First-principles data

DFT (r2SCAN) gives U2SiO8·2H2O (space group Fddd) a bulk modulus B of 61 GPa.
DFT-PBEsol predicts that Ba₆IrO (space group No. 162) has a bulk modulus B of 13 GPa.
r2SCAN+rVV10 predicts that Cs₃AuS₂ (space group No. 167) has a bulk modulus B of 20 GPa.
PET-MAD-S 1.6 (machine-learned potential) predicts that Ta3Mo3Al2C4 (space group P3m1) has a bulk modulus B of 180 GPa.
DFT (r2SCAN) gives TiNi₁₂Ge₃ (space group No. 123) a bulk modulus B of 215 GPa.
DFT (r2SCAN) predicts that LaNi₄Cu₈ (space group No. 139) has a bulk modulus B of 144 GPa.
DFT (r2SCAN) predicts that cubic lutetium dihydride has a bulk modulus B of 97 GPa.
DFT (r2SCAN) gives ScAlB2O6 (space group C2/c) a bulk modulus B of 233 GPa.